Formula & Symmetry & Case & Theory & Result \\
\hline
tetragonal ordered BaZr$_{0.75}$Ti$_{0.25}$O$_3$ & P4/mmm & - & HSE06, of the electrons alone, at long wavelengths & refractive index 2.118; birefringence 0.004 \\
BaSiAs3 & P1 & - & r2SCAN+rVV10 & shear modulus 15.4 GPa; Young's modulus 39.7 GPa; Poisson's ratio 0.29; density 4.72 g/cm^3; modulus of hydrostatic compression 30.6 GPa; elastic anisotropy (universal index) 1.5 \\
Y2NiP & Amm2 & - & DFT-r2SCAN & main component V$_{zz}$ of the EFG tensor at Ni 3.80 ×10²¹ V/m²; asymmetry parameter η of the Ni EFG tensor 0.15; size of the Ni NMR quadrupolar coupling C$_Q$ 14.9 MHz; highest nuclear quadrupole resonance frequency of nickel 7.47 MHz; main component V$_{zz}$ of the EFG tensor at P -2.29 ×10²¹ V/m²; asymmetry parameter η of the P EFG tensor 0.14 \\
orthorhombic Ba$_6$PtTi$_2$O$_{11}$ & Immm & - & r2SCAN+rVV10 & calculated Kane energy E$_P$ of the lowest direct interband transition 0.00 eV \\
rhombohedral Ti$_2$PdC & R$\bar{3}$m & - & DFT-r2SCAN & unscreened plasma frequency 3.81 eV; RMS Fermi velocity 3.28 ×10⁵ m/s; resistivity–mean free path product (ρλ) 11.7 ×10⁻¹⁶ Ω m²; plasma frequency along the direction where it is lowest 2.91 eV; maximum Drude plasma frequency 4.18 eV; figure of merit ρλ along the optimal transport axis 9.77 ×10⁻¹⁶ Ω m² \\
rhombohedral Ge$_3$Si$_4$C$_3$ & R3m & +1.5% uniaxial strain along [11-20] & DFT-PBEsol & electronic DOS in a window of about ±0.2 eV centered on the Fermi energy 0.174 states/eV per atom; strain energy 1.296 meV atom⁻¹; uniaxial stress (tension positive) 1.946 GPa \\
monoclinic Bi$_2$MgPtO$_6$ & P2$_1$/c & - & DFT-r2SCAN & average volume per atom 12.6 Å^3/atom \\
monoclinic C$_4$H$_7$I$_2$NS$_2$ & Cc & at 10 GPa & PBEsol+D3 & harmonic mean of the directional hole effective masses 1.220 m₀ \\